DFT results

## Al2Co3Mo in P4/mmm, (1 0 1) surface plane, 13.1 Å thick layer
BLYP results
remark: doubtful: it includes the strain energy of another functional's geometry
γ_surf: 2.19 J m⁻²

## MgNa2Se2 in Ibam
r²SCAN+rVV10 results
shear modulus G: 12.3 GPa
Young's modulus E: 32.3 GPa
transverse contraction ratio: 0.31
ρ_calc: 3.04 g/cm3
hydrostatic bulk modulus: 28.0 GPa
elastic anisotropy (universal index): 0.25

## TaZrSiGe3 in Pmm2, SL with (m, n) = (2, 2)
PBEsol results
cell volume per atom: 16.4 Å3/atom

## GaBi2O5 in C2/c
r2SCAN results
elastic stiffness constant C46: 9.0 GPa